DFT results

With r2SCAN+rVV10, we obtain for K4ZnCl6 (space group R-3c) a unit cell volume (hexagonal axes) of 1763 Å³ and a number of atoms in the cell of 66.
Calculations on MgCdZn2O4 (space group P1, No. 1) with DFT (r2SCAN) yield a unit cell volume of 322.5 Å³ and a number of formula units Z of 3.
With HSE06+D3, we obtain for TaNbCl6Br2 (space group C2, No. 5) a unit cell volume of 542.1 Å³ and a number of formula units Z of 2.
With DFT-PBEsol, we obtain for Bi2Se3 (space group Pnma, No. 62) a unit cell volume (Z = 4) of 548.4 Å³.
With DFT (r2SCAN), we obtain for Sc2Ni3Si (space group R-3m, No. 166) a unit cell volume (hexagonal axes, Z = 3) of 245.3 Å³.
Calculations on NbPtS3Te (space group Pm) with r2SCAN+D3(BJ) yield a unit cell volume (6 atoms) of 122.6 Å³.
Calculations on Ba3As6N8O6 (space group P-3, No. 147) with SevenNet-0 (machine-learned potential) yield a unit cell volume (23 atoms) of 361.7 Å³.
With DFT (r2SCAN), we obtain for KCo2Ge2 (space group I4/mmm, No. 139) a unit cell volume of 191.9 Å³ and a number of formula units Z of 2.
With PW91, we obtain for yavapaiite-type BaMoP2O8 a unit cell volume (Z = 2) of 348.1 Å³.
With MACE-MPA-0 (machine-learned potential), we obtain for YZnPO (space group R-3m) a unit cell volume (hexagonal axes) of 406.5 Å³ and a number of formula units Z of 6.
Calculations on Co2IrAl4 (space group P4/mmm, No. 123) with DFT (r2SCAN) yield a unit cell volume of 93.66 Å³ and a number of atoms in the cell of 7.
Calculations on CdZnS2 (space group I-42d, No. 122) with DFT (r2SCAN) yield a unit cell volume (16 atoms) of 356.2 Å³.
With DFT (LDA), we obtain for GaAl2PAs2 (space group Imm2, No. 44) a unit cell volume (Z = 2) of 258.9 Å³.
Calculations on Hf2NiCu3AlGa (space group P3m1, No. 156) with CHGNet 0.3.0 (machine-learned potential) yield a unit cell volume of 241.4 Å³, a number of atoms in the cell of 16 and a volume per atom of 15.09 Å³.
With revPBE, we obtain for LiAl(PO4)(OH) (space group P-1) a unit cell volume (18 atoms) of 171.2 Å³.
With DFT (LDA), we obtain for Cs3RbPd2Bi2As2 (space group Amm2, No. 38) a unit cell volume of 676.4 Å³ and a number of formula units Z of 2.